Calculated properties

Task: estimate the PET-OMAD-S (machine-learned potential) result for monoclinic ordered Mg0.2Zn0.8O (C2/m, no. 12).
Answer: volume of the conventional unit cell (20 atoms) 192.9 Å³